Calculated properties

## Ca3F7 [C2/m, monoclinic]
HSE06 results
calculated least direct gap: 3.21 eV